DFT results

r²SCAN run on WSb6O12 (R-3), (14-50) surface finished: E_surf = 0.11 J/m2
r²SCAN run on Nb₄Fe₅Sb₄ (P4̄3m, cubic), (100) surface plane finished: E_surf = 1.85 J/m2
r²SCAN run on cubic lanthanum oxide, (201) surface plane, terminated by O (out of 3 O), with La, La, 2 O, 2 O (out of 3 O) and O beneath finished: E_surf = 1.18 J/m2
r²SCAN run on Mn₃FeGe₂ (Ibam, orthorhombic), (010) surface plane finished: E_surf = 0.98 J/m2
r²SCAN run on Hf3MoN4 (Pm-3m), (210) surface finished: E_surf = 2.13 J/m2
r²SCAN run on Zr₈O₁₅ (P1, triclinic), (001) surface plane finished: E_surf = 1.10 J/m2
r²SCAN run on YZrAs (I4/mmm, tetragonal), (001) surface plane, Y-terminated, with As beneath finished: E_surf = 1.00 J/m2
r²SCAN run on Ba₃SiO (I4/mcm, tetragonal), (101) surface plane finished: E_surf = 0.60 J/m2
r²SCAN+rVV10 run on KNbTe₂ (P6₃/mmc, hexagonal), (0001) surface plane (remark: may be polar) finished: E_surf = 0.85 J/m2
r²SCAN+rVV10 run on Li₂ZnSnSe₄ (I4̄2m, tetragonal), (001) surface plane finished: E_surf = 0.53 J/m2
r²SCAN run on TaNb₂Re₃ (Cmmm, orthorhombic), (511) surface plane finished: E_surf = 3.45 J/m2
r²SCAN+rVV10 run on ordered InAs₀.₂₅P₀.₇₅ (P4̄3m, cubic), (331) surface plane (remark: may be polar) finished: E_surf = 0.98 J/m2
r²SCAN run on YMgCd (P6̄2m, hexagonal), (0001) surface plane finished: E_surf = 1.10 J/m2
LDA run on Nb2Ir2In (P4/mbm), (100) surface, 11.5 Å film (remark: doubtful: it includes the strain energy of another functional's geometry) finished: E_surf = 2.57 J/m2
r²SCAN+rVV10 run on KLi₂Al₃AsP₃ (Imm2, orthorhombic), (001) surface plane (remark: may be polar) finished: E_surf = 0.89 J/m2
HSE run on NiTi (P21/m), (001) surface, 18.6 Å film (remark: doubtful: it includes the strain energy of another functional's geometry) finished: E_surf = 1.90 J/m2